Computed values

La4Ge3S12 (R3c, No. 161) | r²SCAN | energy above hull: 0.0 meV/atom | cohesive energy: 4.86 eV/atom | density: 4.26 g/cm³; vs measured: density = 4.372 g/cm³ (rhombohedral, single crystal, 200 K, X-ray density)
CsPbPS4 (Pnma, No. 62) | r2SCAN+rVV10 | energy above hull: 0.0 meV/atom | cohesive energy: 3.68 eV/atom | density: 4.30 g/cm³ | formation energy with spin-orbit coupling: -0.821 eV/atom
Ba(OH)Br (P63mc, No. 186) | r²SCAN | energy above hull: 18 meV/atom | cohesive energy: 4.33 eV/atom | density: 4.09 g/cm³
Ru(NH3)4(HSO3)2 (P21/c) | r2SCAN+rVV10 | energy above hull: 64 meV/atom | cohesive energy: 3.80 eV/atom | density: 2.50 g/cm³
CsHgHfTe3 (P-1, No. 2) | r2SCAN+rVV10 | energy above hull: 9 meV/atom | cohesive energy: 3.50 eV/atom | density: 6.80 g/cm³ | formation energy with spin-orbit coupling: -0.884 eV/atom
Cs3EuSb2O6 (P-3m1, No. 164) | r²SCAN | energy above hull: 0.0 meV/atom | cohesive energy: 4.18 eV/atom | density: 5.40 g/cm³ | formation energy with spin-orbit coupling: -1.989 eV/atom
Ra2Ag3CuSn2S8 (P1, No. 1) | r2SCAN+rVV10 | energy above hull: 13 meV/atom | cohesive energy: 3.94 eV/atom | density: 5.45 g/cm³ | formation energy with spin-orbit coupling: -0.904 eV/atom
BaCaGeS4 (P21/m, No. 11) | r2SCAN+rVV10 | energy above hull: 11 meV/atom | cohesive energy: 4.64 eV/atom | density: 3.57 g/cm³